{"compound": "La2Ru3Sn5", "space_group": "Ibam", "method": "DFT (r2SCAN)", "field gradient Vzz (La) [×10²¹ V/m²]": 6.03, "field gradient's asymmetry (La)": 0.44, "quadrupole coupling size (La) [MHz]": 30.0, "highest NQR line (La) [MHz]": 6.31}
{"compound": "Gd5Pt3", "space_group": "P63/mcm", "method": "DFT (r2SCAN)", "states at the Fermi level [per eV per atom]": 0.78}
{"compound": "amorphous Al0.9Sr0.1O0.88N0.38 on GaN", "method": "r²SCAN with hybrid band edges", "remark": "a learned potential made the glass; this method failed a lab check: barrier for electrons", "electron barrier [eV]": 1.945}
{"compound": "ScHf4TaGe4", "space_group": "P4/m", "method": "DFT-PBEsol", "bulk modulus [GPa]": 143}
{"compound": "LiRhPdZn", "space_group": "F-43m", "method": "WC", "lowest optical phonon at the zone centre (negative if imaginary) [cm⁻¹]": 162.4}
{"compound": "Ni2PtAu", "space_group": "Pmmm", "method": "DFT (r2SCAN)", "magnetic moment [μB/atom]": 0.49}
{"compound": "Ba5SnTe6", "space_group": "C2/m", "method": "r²SCAN+rVV10", "band centre from the valence band top (filled shells, Te 5s) [eV]": -9.48, "electrons per atom (filled shells, Te 5p)": 5.3, "band centre from the valence band top (filled shells, Te 5p) [eV]": -1.08}
{"compound": "Ac2GeAt2", "space_group": "R-3m", "method": "r²SCAN+rVV10", "layer thickness between outermost nuclei [Å]": 7.95, "layer strain when freed [%]": 0.0, "layer spacing in the crystal [Å]": 11.30, "shortest contact between layers [Å]": 4.31}